Computed values

Calculations on CrNbO4 (C2/m) (at 300 K) with r2SCAN+U yield a median mean free path (MFP) of heat-conducting phonons of 87 nm, a thermal-conductivity-weighted median phonon group velocity of 3.7 km s⁻¹ and a κ-weighted median phonon relaxation time of 18 ps.